Calculated properties

GaVO4 (gallium vanadium oxide) (#63) by r2SCAN -> calculated logarithmic volume derivative of the minimum direct bandgap -0.68 eV, bulk modulus (K) 107 GPa
double perovskite MoNiBa2O6 (#225) by r2SCAN+U -> calculated logarithmic volume derivative of the minimum direct bandgap -2.31 eV, volume dependence of the magnetic moment, ∂ln m/∂ln V -0.02, bulk modulus (K) 144 GPa
AgRuF5 (silver ruthenium fluoride) (#15) by r2SCAN -> calculated logarithmic volume derivative of the minimum direct bandgap 0.13 eV, volume dependence of the magnetic moment, ∂ln m/∂ln V 0.17, bulk modulus (K) 12.3 GPa
C24H24O18Yb2 (#2) by r2SCAN+rVV10 -> calculated logarithmic volume derivative of the minimum direct bandgap -0.63 eV, bulk modulus (K) 21.7 GPa
C6H16Cl2GeP2 (#15) by r2SCAN+rVV10 -> calculated logarithmic volume derivative of the minimum direct bandgap -0.66 eV, bulk modulus (K) 13.1 GPa
CsLaZnTe3 (cesium lanthanum zinc telluride) (#63) by r2SCAN+rVV10 -> calculated logarithmic volume derivative of the minimum direct bandgap 0.44 eV, bulk modulus (K) 19.0 GPa
SiO2 (#20) by r2SCAN -> calculated logarithmic volume derivative of the minimum direct bandgap -1.92 eV, bulk modulus (K) 18.5 GPa; vs expt.: SiO2 (phase not stated): bulk modulus = 38 GPa (silica)
Ga5Y3SiO14 (#143) by r2SCAN -> calculated logarithmic volume derivative of the minimum direct bandgap -5.74 eV, bulk modulus (K) 142 GPa